KZnGaAs2 in Pnma, #62 by HSE06+D3 → cell volume 438.6 Å³, number of atoms in the cell 20
ordered W0.5Mo0.5Se1.75Te0.25 in P3m1, #156 by rev-vdW-DF2 → cell volume 253.3 Å³, number of atoms in the cell 12